| Crystal | Space group | Case | Method | Remark | Result |
|---|---|---|---|---|---|
| Ca2SnS4 | Ama2 | - | r2SCAN+rVV10 shifted to the HSE06 gap | - | direct absorption edge (α = 1 μm⁻¹) 3.68 eV; calculated absorption onset relative to the band gap 0.11 eV; direct absorption edge (α = 10 μm⁻¹) 3.81 eV; direct-transition absorption coefficient α(589 nm) 0.00 per μm; ideal solar conversion efficiency of a 0.5 micron thick PV cell without phonon-assisted absorption 0.6 % |
| Ba₃Sr₄O₇ | Immm | substitutional Li impurity at the Sr site, Wyckoff 4i, x = 0, y = 0, z = 0.29, growth conditions giving the defect its lowest formation energy | r2SCAN with HSE06 band edges | further charges may be stable | energy of defect formation with the Fermi level at the gap centre 0.10 eV |
| Nb₂PS₁₀ | P2₁2₁2 | substitutional Br impurity at the S site, 4c site at fractional coordinates (0.19, 0.72, 0.07), growth optimized for forming this defect | r2SCAN+rVV10 with HSE06 band edges | - | energy of defect formation with the Fermi level at the gap centre 1.51 eV |
| Ba₃O₂(O₂) | C2/m | - | PET-MAD, harmonic, on a structure that the potential relaxed and DFT didn't | - | MLIP-predicted lowest ω_opt(Γ) (< 0 if imaginary) 28 cm-1; highest Γ-point phonon frequency without LO-TO splitting (machine-learning potential) 955 cm-1; lowest cell-doubling zone-boundary phonon frequency (MLIP, imaginary modes shown as negative) 26 cm-1; MLIP minimum phonon frequency ω_min (negative if imaginary, otherwise 0) 0 cm-1; highest phonon frequency from a machine-learned interatomic potential 962 cm-1; average phonon frequency from a machine-learning interatomic potential 208 cm-1 |
| PbBeCrF₆ | P1 | - | hybrid DFT (HSE06) | - | calculated minimum vertical gap between the valence and conduction bands 3.94 eV; calculated SOC-corrected band gap 3.57 eV |
| Nb₈Ga | I4/mmm | - | PET-OMAD-S (machine-learned potential) | without LO-TO splitting | highest-frequency Γ mode without LO–TO splitting 195 cm-1 |
| WBrCl₃ | P1̄ | - | r2SCAN+U+rVV10 shifted to the HSE06 gap | - | calculated absorption onset relative to the band gap 1.10 eV; direct absorption edge (α = 10 μm⁻¹) 2.48 eV; direct-transition absorption coefficient α(589 nm) 0.18 per μm; ideal solar conversion efficiency of a 0.5 micron thick PV cell without phonon-assisted absorption 14.0 % |
| LaSc2Ga2 | I4/mmm | - | DFT (r2SCAN) | metallic, and in good metals electrons carry most of the heat | κe at room temperature (Wiedemann–Franz, PBEsol) 16 W/(m·K); K/μ 1.79; vl 4.78 km s⁻¹; transverse elastic wave velocity vt 2.71 km s⁻¹; Debye-averaged speed of sound 3.01 km s⁻¹; Debye temperature θD 310 K; minimum lattice thermal conductivity 0.68 W/(m·K) |
| SrRuCuGe2 | I-4m2 | - | DFT (r2SCAN) | - | shear modulus G 36.4 GPa; elastic modulus (E) 93.2 GPa; Poisson's ratio ν 0.28; D_calc 6.94 g/cc; bulk modulus B 67.9 GPa; Ranganathan–Ostoja-Starzewski anisotropy index 2.1 |
| Sc₂Nb | C2/m | - | DFT (r2SCAN) | - | Re εr at 633 nm wavelength -0.81; absorptive part ε2 of the complex permittivity for 633 nm light 30 |
| ordered MgTe₀.₂₅Se₀.₅S₀.₂₅ | P4̄m2 | substitutional F impurity at the Te site | r2SCAN+rVV10 with HSE06 band edges | - | charge-state transition level (0/+1) referenced to the VBM 1.73 eV; charge-state transition level (0/+1) under the CBM 1.13 eV; charge-state transition level (-1/0) referenced to the VBM 2.36 eV; charge-state transition level (-1/0) under the CBM 0.50 eV |
| MgBeSn2P4 | I-4 | - | DFT (r2SCAN) | - | LTC in the direction of easiest heat flow at room temperature from the phonon Boltzmann equation at the r2SCAN level 20.88 W/(m·K) |
| YGa₄ | Imma | - | DFT (r2SCAN) | - | Y 4d projected DOS at the Fermi level (states/eV per Y atom) 0.39; Ga 4s projected DOS at the Fermi level (states/eV per Ga atom) 0.084; Ga 4p projected DOS at the Fermi level (states/eV per Ga atom) 0.23 |
| wurtz-stannite Cu₂ZnSiS₄ | - | substitutional F impurity at the S site, Wyckoff position 2a (0, 0.36, 0.87) | r2SCAN with HSE06 band edges | - | charge-state transition level (-1/+1) referenced to the VBM 1.82 eV; charge-state transition level (-1/+1) under the CBM 0.85 eV |
| In(SeO₃)Br | Pnma | - | DFT (r2SCAN) | - | ΔHf -1.1 eV/atom |
| Hf2P2TeSe | Imm2 | - | PET-OMat-S (machine-learned potential) | - | min. optical phonon freq. at Γ (imag. as negative) 89.12 cm-1 |